Calculated properties

crystal & space group & method & result \\
\hline
Zn-Al compound Zn₃Al₂ & R3̄m & r²SCAN & volume of the unit cell (hexagonal axes, 15 atoms) 226.5 Å³ \\
FeCo₃N₄ (iron cobalt nitride) & P4̄3m & LDA & unit-cell volume (Z = 1) 72.20 Å³ \\
Sc₂As (scandium arsenide) & P4/nmm & optB86b-vdW & unit-cell volume 117.5 Å³; number of atoms in the cell 6 \\
ZrTi₃Si₈ (zirconium titanium silicide) & Amm2 & GGA-PBEsol & cell volume 348.9 Å³; number of formula units Z 2; volume per atom 14.54 Å³ \\
rock-salt NTb & - & r²SCAN & volume of the conventional unit cell (Z = 4) 119.5 Å³; volume per atom 14.94 Å³ \\
PtSe₃TeTi & Cm & rev-vdW-DF2 & unit-cell volume (Z = 2) 274.2 Å³ \\
Bi₂Cu₂O₅ (bismuth copper oxide) & P4₂/m & r²SCAN+rVV10 & volume of the conventional unit cell 239.4 Å³; number of formula units Z 2; volume per atom 13.30 Å³ \\
SSe₃TiW & P3m1 & GFN1-xTB (tight binding) & cell volume V 109.2 Å³; number of formula units Z 1 \\
Fe2Co3Al & P-3m1 & MACE-MPA-0 (machine-learned potential) & unit cell volume 140.2 Å³; number of atoms in the cell 12 \\
Ho₃CoO₆ (holmium cobalt oxide) & R3̄ & r²SCAN & cell volume (hexagonal axes) 765.0 Å³; number of atoms in the cell 60 \\
Cs2KAu3Bi2 & R-3m & r²SCAN+rVV10 & cell volume (hexagonal axes, Z = 6) 1655 Å³ \\
AlAsGaP & I2₁2₁2₁ & r²SCAN & unit cell volume 345.2 Å³; number of formula units Z 4; volume per atom 21.57 Å³ \\
CaCuF₄ (calcium copper fluoride) & I4/mcm & r²SCAN+rVV10 & volume of the conventional unit cell 294.7 Å³; number of formula units Z 4; volume per atom 12.28 Å³ \\
FeCoPt2 & Cm & SevenNet-l3i5 (machine-learned potential) & volume of the unit cell (8 atoms) 107.9 Å³; volume per atom 13.49 Å³ \\
SnGe₃ (tin germanide) & P4̄m2 & PET-OMat-S (machine-learned potential) & unit-cell volume 108.0 Å³; number of formula units Z 1 \\
PtTe & P63mc & PET-OMat-S (machine-learned potential) & unit cell volume 109.6 Å³; number of atoms in the cell 4 \\
Hg₂SeTe & P3m1 & GGA-PBE & unit-cell volume (4 atoms) 135.5 Å³ \\
BeCdSnO₄ (beryllium cadmium tin oxide) & P4̄2c & HSE & volume of the unit cell (14 atoms) 189.4 Å³; volume per atom 13.53 Å³ \\
Ti₂NbSi₂ (titanium niobium silicide) & P4/mbm & PET-MAD-S 1.6 (machine-learned potential) & cell volume 153.2 Å³; number of formula units Z 2 \\
Al₄BGaN₈Sc₂ & I4̄m2 & GGA-PBEsol & unit-cell volume 347.2 Å³; number of atoms in the cell 32 \\
Li₂BaTe₂ (lithium barium telluride) & P3̄m1 & GGA-PBE & unit cell volume 157.8 Å³; number of formula units Z 1 \\
Ag₂ScAlO₄ (silver scandium aluminum oxide) & P3̄m1 & HSE & volume of the conventional unit cell (Z = 1) 99.52 Å³ \\
Sc(C2N3)(CN2) & Pmma & r²SCAN+rVV10 & volume of the unit cell 300.6 Å³; number of atoms in the cell 18; volume per atom 16.70 Å³ \\
Y2Zn2In & P4/mbm & GGA-PBE & unit-cell volume (10 atoms) 230.3 Å³ \\